{"formula": "Au2SnSb", "sg": "R3m, no. 160", "case": "(11-20)-oriented surface, film 10.3 angstroms in thickness", "xc": "r²SCAN", "WF [eV]": 4.43}
{"formula": "ZrAl3-type MnPd3", "case": "(001)-oriented surface, top layer 2 Pd, then MnPd", "xc": "r²SCAN", "WF [eV]": 4.97}
{"formula": "Ge3As4", "sg": "I-42m", "case": "(100) surface", "xc": "r²SCAN", "WF [eV]": 4.91}
{"formula": "NdFe4B4", "sg": "P42/n", "case": "(100) surface", "xc": "r²SCAN", "WF [eV]": 2.90}
{"formula": "MgIr4", "sg": "I4/m, no. 87", "case": "(110)-oriented surface, film 12.9 angstroms in thickness", "xc": "HSEsol", "WF [eV]": 5.24}
{"formula": "ZrPtSi2", "sg": "Cmcm, no. 63", "case": "(001)-oriented surface, film 5.9 angstroms in thickness", "xc": "HISS", "WF [eV]": 4.29}
{"formula": "Sc6Al2O", "sg": "Fm-3m", "case": "(110) surface, ending in Sc2Al2O over 4 Sc", "xc": "r²SCAN", "WF [eV]": 3.31}
{"formula": "Al2Mo3N6", "sg": "P6322, no. 182", "case": "(11-20)-oriented surface", "xc": "r²SCAN", "WF [eV]": 3.69}
{"formula": "ErRhP", "sg": "Pnma, no. 62", "case": "(101)-oriented surface", "xc": "r²SCAN", "WF [eV]": 2.92}
{"formula": "Zr2C", "sg": "R-3m", "case": "(10-11) surface, 11.3 Å film", "xc": "r²SCAN", "WF [eV]": 3.09}
{"formula": "LaPdTl", "sg": "P-62m, no. 189", "case": "(11-21)-oriented surface, top layer 2 Pd, then 2 La", "xc": "r²SCAN", "WF [eV]": 3.20}
{"formula": "Li2RhAl", "sg": "F-43m, no. 216", "case": "(110)-oriented surface, top layer Li2RhAl, then Li2RhAl", "xc": "r²SCAN", "WF [eV]": 3.78}